Cd2PCl2 [#12] was studied in DFT (PBEsol), where its lowest q = 0 optical phonon frequency ν_opt (minus sign if imaginary) equals -42.65 1/cm, its relative permittivity εr (electronic contribution, averaged over directions) equals 5.692 and its static refractive index n(0) averaged over directions equals 2.386.